According to r²SCAN+rVV10, AgEuRaS₃ in C2/m has a N_4d(EF) of Ag in states/(eV·Ag atom) of 0.29, a N_6d(EF) of Ra in states/(eV·Ra atom) of 0.051, a N_5d(EF) of Eu in states/(eV·Eu atom) of 0.044, a N_4f(EF) of Eu in states/(eV·Eu atom) of 2.42 and a N_3p(EF) of S in states/(eV·S atom) of 0.41.
At the r²SCAN+rVV10 level, AlLiNa₂Sb₂ in Ibam shows an energy offset between the first and second valence bands of 0.00 eV.
According to PBEsol on HSE06 bands, free holes in sinoite (N₂OSi₂) has an all-valley density-of-states mass m_DOS at 300 K of 2.7 m0, an effective density of states N_eff at 300 K of 11 ×10¹⁹ per cm³, a modelled thermoelectric power at 1 × 10¹⁸ carriers/cm³ and 300 K of 570 μV K⁻¹, a calculated maximum power factor S²σ at T = 300 K of 5.2 μW/(cm K²), an optical dielectric constant of 3.10 and a total dielectric constant (electronic + ionic) of 5.9.
At the r²SCAN+rVV10 level, ClH₂LuO₂ in P2₁/m shows a mean on-site force constant Φii of Lu of 231 N/m, a mean on-site force constant Φii of O of 393 N/m, a mean on-site force constant Φii of H of 275 N/m and a mean on-site force constant Φii of Cl of 70 N/m.
According to r²SCAN+U+rVV10, C₂H₉FeNO₇P₂ in P-1 has an electron density-of-states effective mass of 27 m0, an electron effective density of states (Nc) at 300 K of 3.4e+21 per cm³, a gap to the next-higher conduction band in the same spin channel of 0.01 eV, a DOS effective mass m*_DOS (holes) of 19 m0, an effective density of states at the valence band edge at 300 K of 2.1e+21 per cm³ and a VB1–VB2 splitting in the spin channel of the VBM of 0.15 eV.
At the r²SCAN with HSE06 band edges level, F_O in Ba₃O₇Sr₄ in Immm (Wyckoff position 4j (0.5, 0, 0.07), chemical potential limit giving the lowest defect formation energy) (remark: further charges may be stable) shows a formation energy at the VBM for charge state +1 of -3.03 eV and a formation energy at the VBM for charge state 0 of 0.82 eV.
According to r²SCAN+rVV10, amorphous Si64H36 at 2.053 g/cm³ (remark: a learned potential made the glass) has an elastic modulus of 73.548 GPa, a mean number of nearest neighbours of 4.000, an average bond distance of 2.333 Å, a ΔEf of 0.199 eV atom⁻¹ and a pressure (−Tr(σ)/3) of 3.217 GPa.
At the r²SCAN level, shandite-type Ni₃S₂Sn₂ shows a 450 nm reflectance of 44 %, a 550 nm reflectance of 47 %, a 633 nm reflectance of 52 % and a 650 nm reflectance of 52 %.